DFT results

Within r2SCAN + SOC, tetragonal NbCo8 [I4/mmm, no. 139] is found to have a spin-only saturation magnetization μ₀M_s of 1.36 T.

Mn4FeNi15 [P4/mmm] was studied in r2SCAN + SOC, where its spin-only saturation magnetization μ₀M_s equals 1.44 T.

Within r2SCAN + SOC, cubic VCr [Pm-3m, no. 221] is found to have a spin-only saturation magnetization μ₀M_s of 0.32 T.

Within r2SCAN + SOC, tetragonal CrCo3Ni4 [I4/mmm, no. 139] is found to have a spin-only saturation magnetization μ₀M_s of 1.28 T.

orthorhombic Fe5Ni6Ga [Immm, no. 71] was studied in r2SCAN + SOC, where its spin-only saturation magnetization μ₀M_s equals 1.55 T.

Within r2SCAN + SOC, tetragonal MnPd6Ge [P4/mmm, no. 123] is found to have a spin-only saturation magnetization μ₀M_s of 0.48 T.

Within r2SCAN + SOC, hexagonal MgMn3Fe3P4 [P-6m2, no. 187] is found to have a spin-only saturation magnetization μ₀M_s of 0.95 T.

trigonal Fe2Ge [P-3m1, no. 164] was studied in r2SCAN + SOC, where its spin-only saturation magnetization μ₀M_s equals 1.46 T.